| Formula | Space group | Case | Theory | Remark | Effective mass of electrons [m0] |
|---|---|---|---|---|---|
| I4 In1 Sb1 | C2/m, #12 | - | r²SCAN+rVV10 | - | 0.51 |
| Cl6 Hg1 Pd1 | P-31c, #163 | - | r²SCAN+rVV10 | - | 6.60 |
| B6 N1 P5 | Pmm2, #25 | +3% isotropic strain within the (001) plane | r²SCAN+D4 | - | 0.37 |
| Cl1 F5 Pb2 | I4mm, #107 | - | HISS | - | 0.53 |
| Ra3 Se2 Te1 | P-3m1, #164 | - | r²SCAN+rVV10 | - | 0.42 |
| Au1 Ba2 I1 O2 | R-3m, #166 | - | LDA | - | 0.59 |
| C44H22F4N4 | P-1, #2 | - | r²SCAN+rVV10 | - | 2.30 |
| Cu2 S4 Ti1 Zn1 | I-4, #82 | - | optB88-vdW | - | 0.80 |
| Lu2Zr2O7 | C2/m | - | r2SCAN | - | 0.50 |
| Bi1 Cu1 Np1 O6 | P-31c, #163 | - | r2SCAN | - | 7.30 |
| Sr2MgZnP2F2 | P21/m | 2 + 2 superlattice | PBEsol | - | 0.38 |
| Au2HgSiSeTe3 | P1 | - | PBEsol | doubtful: the gap is so narrow that the bands may be inverted | 0.30 |
| Mo3 Se2 Te6 W1 | P3m1, #156 | - | r²SCAN+rVV10 | - | 0.68 |
| Sr2GdUO6 | Fm-3m | - | r²SCAN+U | - | 0.48 |
| Bi1 Fe1 Mn1 O6 Sr1 | R3, #146 | - | r²SCAN+U | - | 0.81 |
| Ba1 S3 Ti1 | Pnma, #62 | - | r2SCAN | - | 0.32 |
| Li3 S2 Se2 V1 | Cmm2, #35 | - | r²SCAN+rVV10 | - | 2.50 |
| Rb3Pb2US6 | C2/m | - | r²SCAN+rVV10 | - | 4.20 |
| C12H17N3O3 | P-1, #2 | - | r²SCAN+rVV10 | - | 5.30 |
| C13H15NO4 | P-1, #2 | - | r²SCAN+rVV10 | - | 14.00 |
| Na2 Pt1 S2 | Immm, #71 | uniaxial strain ∥ [010]: +0.8% | r2SCAN | doubtful | 0.43 |
| Ce2 K3 S6 Ti1 | C2/m, #12 | - | r²SCAN+rVV10 | - | 3.50 |
| As1 Br1 Hg3 O4 | P2_13, #198 | - | r2SCAN | - | 0.87 |
| C1 Cu1 N1 Te1 | R3m, #160 | - | EV93 | - | 0.71 |